According to PET-OMat-S (machine-learned potential), YFeCrSi<sub>2</sub> in I-4m2, No. 119 has a formation energy of -0.56 eV per atom.
At the r²SCAN level, Ba<sub>4</sub>Ga<sub>5</sub> in P6<sub>3</sub>/mmc, No. 194 shows a reflectance (450 nm) of 49 %, a reflectance (550 nm) of 54 %, a reflectance (633 nm) of 56 % and a reflectance (650 nm) of 56 %.
At the r²SCAN+rVV10 with HSE06 band edges level, cubic InSb(110)/cubic OsSi(110) shows a valence offset (film less substrate) of -0.60 eV and a conduction offset (film less substrate) of -1.31 eV.
According to r²SCAN, barium indium niobate in P4/mmm, No. 123 has a mean Bader basin volume (Ba) of 22.2 Å³, a mean Bader basin volume (In) of 10.8 Å³, a mean Bader basin volume (Nb) of 9.2 Å³ and a mean Bader basin volume (O) of 13.4 Å³.
At the r²SCAN+rVV10 with HSE06 band edges level, the point defect Mg<sub>In</sub> in ScInS<sub>3</sub> in Cmc2<sub>1</sub>, No. 36 shows a unpaired electrons (charge +1) of 0.00, a unpaired electrons (charge 0) of 1 and a unpaired electrons (charge -1) of 0.00.
According to HSE, Rb<sub>2</sub>Cu<sub>3</sub>CoF<sub>12</sub> in C2/m, No. 12 has a sizes of the largest moments within atomic spheres (Co) of 3.14 μB, a sizes of the largest moments within atomic spheres (Cu) of 1.14 μB and a sizes of the largest moments within atomic spheres (F) of 0.15 μB.
According to HSE06 + SOC, free carriers (electrons) in AgIn<sub>5</sub>S<sub>8</sub> in F-43m, No. 216 has a Seebeck coefficient at 300 K (doping 1e+18 per cm³) of -238 μV/K, a Seebeck coefficient at 300 K (doping 1e+19 per cm³) of -84 μV/K and a Seebeck coefficient at 300 K (doping 1e+20 per cm³) of -23 μV/K.
According to r²SCAN+rVV10 with HSE06 band edges, R3m GeTe(11-20) on I-42d CuAlS2(110) has a valence offset (film less substrate) of 1.05 eV and a conduction offset (film less substrate) of -1.38 eV.
According to r²SCAN+rVV10, Cs<sub>2</sub>Zn<sub>3</sub>GeP<sub>4</sub> in C222, No. 21 has a nearest neighbours (Ge–P) of 2.38 Å, a nearest neighbours (Zn–P) of 2.45 Å and a nearest neighbours (Cs–P) of 3.60 Å.
According to HSE06 + SOC, BaZnZr<sub>2</sub>N<sub>4</sub> in Cmcm, No. 63 has a undoped Seebeck coefficient (900 K) of -492 μV/K.
According to HSE, FeBr2·4H2O in P21/c has a sizes of the largest moments within atomic spheres (Fe) of 3.47 μB.
At the r²SCAN+rVV10 level, an ordered Hg<sub>0.5</sub>Zn<sub>0.5</sub>Te(100) slab in Pmc2<sub>1</sub>, No. 26 (HgTe termination above ZnTe, from the bulk band edges) shows a surface electron affinity of 4.47 eV.
At the r²SCAN with HSE06 band edges level, the point defect V<sub>Sr</sub> in ordered Ba<sub>0.75</sub>Sr<sub>0.25</sub>O in Cmmm, No. 65 (at the allowed chemical potentials that minimize its formation energy) (remark: further charges may be stable) shows a formation energy with Fermi level in mid gap of 0.39 eV.
According to r²SCAN+U shifted to the HSE06 gap, Ca<sub>3</sub>Ni<sub>2</sub>V<sub>3</sub>O<sub>12</sub> in I-42d, No. 122 has a refractive index at long wavelengths of 2.08, an electronic permittivity of 4.34, a refractive index at 589 nm of 2.23, a birefringence at long wavelengths of 0.018, a birefringence at 589 nm of 0.007 and an onset of direct absorption at 1 per μm of 2.04 eV.
At the r²SCAN level, Zr<sub>9</sub>Co<sub>7</sub>In<sub>14</sub> in Fm-3m, No. 225 shows a magnetisation of 0.053 T and a spin polarisation at Fermi level of 13 %.
According to r²SCAN, BaPdPtGa in R3m, No. 160 has a states at the Fermi level per eV per atom of its element (Ba 5d) of 0.43, a states at the Fermi level per eV per atom of its element (Pd 4d) of 0.20, a states at the Fermi level per eV per atom of its element (Pt 5d) of 0.22, a states at the Fermi level per eV per atom of its element (Ga 4s) of 0.061 and a states at the Fermi level per eV per atom of its element (Ga 4p) of 0.48.